Calculated properties

Within r2SCAN meta-GGA, CuNb4SiSb2 (No. 140) is found to have a total spin moment per formula unit of 0.00 μB.

Mg4Au (P213) was studied in r2SCAN meta-GGA, where its total spin moment per formula unit equals 0.00 μB.

Within r2SCAN meta-GGA, Sn4Fe3V3 (No. 12) (remark: the magnetic order is undecided) is found to have a total spin moment per formula unit of 0.00 μB.

Within DFT (PBEsol), AlTi2C MAX phase is found to have a total spin moment per formula unit of 0.00 μB.

Within r2SCAN+U, In4Mn2O9 (No. 8) is found to have a total spin moment per formula unit of 0.00 μB.

Nd2GeO5 (P21/c) was studied in r2SCAN meta-GGA (remark: 4f moments left out), where its total spin moment per formula unit equals 0.00 μB.

ScNb3O6 (P-62m) was studied in r2SCAN meta-GGA, where its total spin moment per formula unit equals 0.00 μB.

MgSi5P2 (No. 115) was studied in r2SCAN meta-GGA, where its total spin moment per formula unit equals 0.00 μB.